Simulation summary

Within r²SCAN, Ti2Rh9Cu (space group P4/mmm) is found to have an energy of formation of -0.43 eV per atom. orthorhombic Pb₃CdSeTe₃ (space group Amm2) was studied in r²SCAN, where its energy of formation equals -0.51 eV per atom. tetragonal Ni₁₂RhGe₃ (space group P4/mmm) was studied in r²SCAN, where its states at the Fermi level per eV per atom of its element (Ni 3d) equals 0.87, its states at the Fermi level per eV per atom of its element (Rh 4d) equals 0.85, its states at the Fermi level per eV per atom of its element (Ge 4s) equals 0.031 and its states at the Fermi level per eV per atom of its element (Ge 4p) equals 0.16. Within r²SCAN, monoclinic V₃Cr₂Ga₂ (space group C2/m) is found to have a plasma frequency of 1.85 eV, a rms Fermi velocity of 1.65 ×10⁵ m/s, a resistivity times mean free path of 26.5 ×10⁻¹⁶ Ω m², a lowest plasma frequency of 1.17 eV, a highest plasma frequency of 2.42 eV and a resistivity times mean free path along best axis of 16.0 ×10⁻¹⁶ Ω m². orthorhombic Cu₆Ag (space group Immm) was studied in r²SCAN, where its energy of formation equals 0.06 eV per atom. monoclinic Ba₂La₃Te₆ (space group C2/m) was studied in r2SCAN+rVV10, where its mean Bader charge (Ba) equals 1.37 e, its mean Bader charge (La) equals 1.70 e and its mean Bader charge (Te) equals -1.30 e. Within r²SCAN, the trigonal AlSi₃C₃N(10-13) surface (space group P3m1) (remark: may be polar) is found to have a surface energy of 3.38 J/m². Within LDA, triclinic Sn₂SiGeS₄Se₄ (space group P1) (remark: doubtful: it includes the strain energy of another functional's geometry) is found to have an energy of mixing from SnGeS2Se2 and SnSiS2Se2 in the Cm structure of -0.867 meV/atom. Within r²SCAN, substitutional tellurium on the bromine site in a sheet of ScBr₃ (on 1 of 24 sublattice sites) is found to have an electron affinity of 5.52 eV. Within HSE06, orthorhombic Al₂SnO₅ (space group Pnnm) is found to have a net moment of 0.00 μB per atom. rhombohedral KPaS₂ (space group R-3m) was studied in r2SCAN+rVV10, where its reflectance (450 nm) equals 12 %, its reflectance (550 nm) equals 17 %, its reflectance (633 nm) equals 31 % and its reflectance (650 nm) equals 32 %. Rb3NbTe4 (space group I-43m) was studied in rSCAN, where its computed smallest direct gap equals 1.384 eV.